Computed values

- HfAuGa [F-43m, cubic], (001) in-plane biaxial strain of +2%: r2SCAN meta-GGA computed band gap 0.54 eV
- antiperovskite Sc3InN [Pm-3m, cubic], ε_[111] = -2%, uniaxial: mBEEF density of states within about 0.2 eV of the Fermi level 0.485 states/eV per atom, energy relative to the unstrained cell 5.179 meV/atom, uniaxial stress, positive in tension -4.233 GPa
- Ti2SbS6 [C2/m, monoclinic]: r2SCAN+rVV10 elastic constant (C44) 32.0 GPa, elastic constant (C55) 36.6 GPa, elastic constant (C66) 28.7 GPa, elastic constant (C15) 20.0 GPa, elastic constant (C25) 12.9 GPa, elastic constant (C35) 30.7 GPa
- Hf2ZrN4 [Cmcm, orthorhombic]: r2SCAN meta-GGA energy above hull 0.0 meV/atom, cohesive energy 7.22 eV/atom, density 9.99 g/cm³, formation energy with spin-orbit coupling -1.855 eV/atom
- orthorhombic PbCl2, conduction electrons: HSE06 + spin-orbit coupling Seebeck coefficient at 900 K (doping 1e+18 per cm³) -805 μV/K, Seebeck coefficient at 900 K (doping 1e+19 per cm³) -607 μV/K, Seebeck coefficient at 900 K (doping 1e+20 per cm³) -409 μV/K, Seebeck coefficient at 900 K (doping 1e+21 per cm³) -212 μV/K
- La2CuAgSi2 [P-6m2, hexagonal]: r2SCAN meta-GGA volume 22.6 Å³/atom
- CsAcZnSe3 [Cmcm, orthorhombic]: r2SCAN+rVV10 volume 33.9 Å³/atom
- Sr7YbIr2O12 [R32, rhombohedral], Ir-193 Moessbauer spectrometry: r2SCAN meta-GGA isomer shift against Ir metal (Ir) -1.25 mm/s
- RuIrTe4 [P21/c, monoclinic]: r2SCAN+rVV10 bulk modulus 126 GPa
- Ca2Al2O5 [Ima2]: r2SCAN+D4 (remark: without LO-TO splitting) top optical phonon 831 cm-1
- Na3Mn(BO3)(PO4) [P21/m, monoclinic]: r2SCAN+U electron mass (along a) 13 m_e
- Hf3NiIr2Ga2Al [Amm2]: r2SCAN meta-GGA quadrupole coupling size (Ga) 18.3 MHz, highest NQR line (Ga) 9.77 MHz, field gradient Vzz (Al) 1.23 ×10²¹ V/m², field gradient's asymmetry (Al) 0.75, quadrupole coupling size (Al) 4.35 MHz, highest NQR line (Al) 1.20 MHz